First-principles data

Crystal	Symmetry	System	Theory	Result
distorted perovskite strontium hafnium sulfide	-	conduction electrons	r²SCAN + spin-orbit coupling	(PF/τ)_max (300 K) 20 ×10¹⁰ W/(m K² s); (PF/τ)_max (600 K) 46 ×10¹⁰ W/(m K² s); (PF/τ)_max (900 K) 71 ×10¹⁰ W/(m K² s)
γ2-Mn₅Al₈	R3m	Ir-on-Mn substitution (Ir_Mn) (next to 3 Al and 9 Mn), 1/10 substitution	HISS	electronic density of states near the Fermi level (within about 0.4 eV) 0.295 states/eV per atom; spin polarization near the Fermi level -3.99 %; cell spin magnetic moment 36.12 μB; maximum local spin moment 4.267 μB
GaAl₂B₂P₅	R3m	-	PBEsol	B_0 104 GPa
C₁₄H₁₄Cl₂N₂O₄Zn	C2/c	-	r²SCAN+rVV10	valence-band separation E_v1 − E_v2 0.00 eV
Ti2BiSb3	Fmm2	-	r²SCAN	DOS(E_F) (with SOC) 0.25 per eV per atom
LuSi₂TaO₈	I4̄m2	-	PBEsol	second-order elastic constant C33 491.3 GPa; second-order elastic constant C44 99.91 GPa; Poisson's ratio (Hill) 0.297; longitudinal sound velocity v_l (polycrystalline) 7.216 km/s; isotropic aggregate V_S 3.875 km/s; Debye characteristic temperature from elastic data 582.8 K
CdBr₂ (cadmium bromide)	-	2D slab	LDA	calculated minimum direct energy gap 3.232 eV
RbMgBe₃F₉	P6̄c2	-	HSE06	calculated E_g^dir 9.66 eV; calculated E_g^SOC 9.57 eV
C14H17F2NO4	P-1	-	r²SCAN+rVV10	electron mass parallel to the a-axis 8.3 m_0
La2Pd4CuAl3	P-4m2	-	r²SCAN	magnitude of the Cu quadrupole coupling constant 10.2 MHz; frequency of the uppermost Cu NQR line 5.12 MHz
rhombohedral perovskite cesium germanium chloride	-	-	r²SCAN and r²SCAN+rVV10	highest polar longitudinal optical phonon frequency 293 cm-1
SrAg₃Al₂	P6/mmm	+3% uniaxial deformation along [0001]	AM05	electronic density of states near the Fermi level (within about 0.2 eV) 0.450 states/eV per atom; uniaxial normal stress (compression negative) 3.060 GPa
Sr2Co2O5	P1	-	r²SCAN+U	electron occupation of the 3d subshell per cobalt atom 6.9; occupied Co 3d band center relative to the valence band maximum -4.35 eV; electron occupation of the 2p subshell per oxygen atom 5.2; occupied O 2p band center relative to the valence band maximum -2.50 eV
Mg4Pd15Te	P4/mmm	-	r²SCAN	reflectance at a wavelength of 450 nm 60 %; reflectance at a wavelength of 550 nm 61 %; reflectance at a wavelength of 633 nm 59 %; reflectance at a wavelength of 650 nm 60 %
Cs₆Ho₂₁S₃₄Cl	C2/m	-	r²SCAN+rVV10	elastic constant C46 -1.8 GPa
Sc₅ZrRu₆	Immm	-	r²SCAN	elastic constant C44 49.3 GPa; elastic constant C55 97.0 GPa; elastic constant C66 49.5 GPa